La2ScHfPt2 (space group Ibam) by r2SCAN => N(EF) with SOC 0.95 per eV per atom, spin-orbit-corrected cohesive energy E_coh 5.63 eV/atom
Sr3Mn2WO9(0001) slab (space group P-3m1), terminated by half a layer of Mn, with Sr beneath by r2SCAN => WF 2.40 eV